Simulation summary

Within DFT (r2SCAN), Sc5Ru4Ir (space group P4/mmm) is found to have a R at λ = 450 nm of 38 %, a R at λ = 550 nm of 41 %, a R at λ = 633 nm of 34 % and a R at λ = 650 nm of 35 %.
Within DFT (r2SCAN), tetragonal InPt2Rh (space group No. 119) is found to have a R at λ = 450 nm of 59 %, a R at λ = 550 nm of 64 %, a R at λ = 633 nm of 61 % and a R at λ = 650 nm of 60 %.
tetragonal As4GaLa2Pd3 (space group No. 115) was studied in DFT (r2SCAN), where its R at λ = 450 nm equals 47 %, its R at λ = 550 nm equals 51 %, its R at λ = 633 nm equals 49 % and its R at λ = 650 nm equals 49 %.
Ca2Pd3Ga4 (space group Fmmm) was studied in DFT (r2SCAN), where its R at λ = 450 nm equals 60 %, its R at λ = 550 nm equals 65 %, its R at λ = 633 nm equals 68 % and its R at λ = 650 nm equals 69 %.
tetragonal In4Zn (space group No. 139) was studied in DFT (r2SCAN), where its R at λ = 450 nm equals 92 %, its R at λ = 550 nm equals 92 %, its R at λ = 633 nm equals 92 % and its R at λ = 650 nm equals 92 %.
Ba2SrAl2Ge2 (space group Immm) was studied in DFT (r2SCAN), where its R at λ = 450 nm equals 44 %, its R at λ = 550 nm equals 42 %, its R at λ = 633 nm equals 44 % and its R at λ = 650 nm equals 44 %.
Within DFT (r2SCAN), In2Al (space group C2/c) is found to have a R at λ = 450 nm of 89 %, a R at λ = 550 nm of 89 %, a R at λ = 633 nm of 89 % and a R at λ = 650 nm of 89 %.
Ca2Zn2I (space group P63/mmc) was studied in r2SCAN+rVV10, where its R at λ = 450 nm equals 40 %, its R at λ = 550 nm equals 43 %, its R at λ = 633 nm equals 54 % and its R at λ = 650 nm equals 56 %.